{"formula": "ThIrSi", "sg": "#194", "xc": "PBEsol with the coupling to phonons", "electronic heat capacity coefficient γel [mJ/(mol K²)]": 14.19}
{"formula": "lutetium oxide bromide (LuOBr)", "sg": "#166", "xc": "PBE", "formation enthalpy [eV atom⁻¹]": -2.8}
{"formula": "Ca2RuO3Br", "sg": "#63", "xc": "r2SCANh", "energy gap at the r²SCANh level [eV]": 1.75, "r²SCANh direct–fundamental gap difference [eV]": 0.00}
{"formula": "FeBe5", "sg": "#216", "xc": "r²SCAN", "unsigned degree of spin polarisation at EF [%]": 0.0}
{"formula": "HgBeBr4", "sg": "#112", "xc": "HSE06+D3", "calculated lowest direct bandgap [eV]": 3.18, "D_calc [g cm⁻³]": 5.08, "ΔE vs. competing phases [meV atom⁻¹]": 8}
{"formula": "ScRh3B (111) surface", "sg": "#221", "xc": "r2SCAN+rVV10", "surface energy [J/m^2]": 2.6}
{"formula": "LiGa2Sn", "sg": "Fm-3m", "xc": "PBEsol", "calculated band gap Eg [eV]": 0.0}
{"formula": "BaBiO2Cl", "sg": "#63", "case": "temperature: 300", "xc": "r²SCAN", "phonon thermal conductivity κph in the direction where it is highest, from the Boltzmann equation with r2SCAN at room temperature [W m⁻¹ K⁻¹]": 6.38, "isotope-pure κph at room temperature, averaged over directions (BTE, r2SCAN) [W m⁻¹ K⁻¹]": 3.67, "proportion of heat-carrying phonon scattering due to four-phonon interactions in an r2SCAN BTE calculation at room temperature [%]": 10, "MFP below which phonons contribute 50% of κ_lat at room temperature (r²SCAN, BTE) [nm]": 20.6}
{"formula": "KPt2As2", "sg": "#129", "xc": "r²SCAN", "D_calc [g cm⁻³]": 9.51, "atomisation energy per atom [eV atom⁻¹]": 4.05, "total DOS at the Fermi energy [per eV per atom]": 0.39}
{"formula": "MnPt15Al4", "sg": "#123", "xc": "r²SCAN", "remark": "the magnetic order is undecided", "magnetization M [Bohr magnetons per atom]": 0.2}
{"formula": "cubic scandium(III) nitride", "xc": "PBEsol", "near-Fermi-level density of states (DOS, window half-width ≈ 0.4 eV) [states/eV per atom]": 0.040, "modulus of rigidity (Hill average) [GPa]": 167.2, "Hill-averaged Young's modulus [GPa]": 398.0, "second-order elastic constant C11 [GPa]": 429.6, "second-order elastic constant C12 [GPa]": 106.5, "second-order elastic constant C44 [GPa]": 171.1}
{"formula": "Ca2PaSi6", "sg": "#164", "xc": "r²SCAN", "magnetization M [Bohr magnetons per atom]": 0.0}
{"formula": "ordered Sc0.5Al0.5N", "sg": "#166", "case": "[0001], [11-20] shear strain component = +1.12%", "xc": "PBEsol", "longitudinal wave speed cL in a polycrystal [km s⁻¹]": 10.24, "S-wave velocity of the polycrystalline material [km s⁻¹]": 6.137, "θD from elastic constants [K]": 946.5}
{"formula": "NbRuPtCu", "sg": "P4mm", "xc": "PET-MAD-S 1.6 (machine-learned potential)", "cell volume per atom [A^3/atom]": 15}
{"formula": "Hf2ZrS4Se2", "sg": "C2/m", "case": "sheet, 1 layer", "xc": "PET-OMAD-S+D3(BJ) (machine-learned potential)", "cleaving energy [J/m^2]": 0.7}
{"formula": "GaAsCl8", "sg": "#81", "xc": "r2SCAN+D4", "magnetization M [Bohr magnetons per atom]": 0.0}